DFT (r2SCAN) predicts that Ni3RhSi4 (space group Pm, no. 6) has a N(E_F) of 0.24 per eV per atom.